Q: What does DFT-LDA give for Mg1 O2 Sn1 (space group Imma)?
A: The cell volume V (16 atoms) is 252.7 Å³ and the volume per atom is 15.80 Å³.

Q: What does r2SCAN meta-GGA give for Bi2 Ga7 P3 Sb2 (space group R3m)?
A: The volume of the unit cell (hexagonal axes) is 1086 Å³ and the number of atoms in the cell is 42.